Calculated properties

Q: What does r²SCAN give for the NaTaN$_2$ (10$\bar{1}$) surface in #13?
A: The surface ionization energy is 4.33 eV.

Q: What does HSE give for a sheet of Pt3S2Te2Se2?
A: The ionization energy is 5.53 eV.

Q: What does r²SCAN+rVV10 give for the (11-1) surface of AgGaTeSe in Cc (ending in Ag over Se, from the bulk band edges)?
A: The surface ionization energy is 5.15 eV.

Q: What does HSE give for the (103) surface of Cu(IO3)2 in P21/m (ending in I over IO3 (out of Cu2I2O6), 2 O, I, O (out of 3 O), Cu2IO3 (out of Cu2I2O6), 2 O, O and I, from the bulk band edges)?
A: The surface ionization energy is 5.82 eV.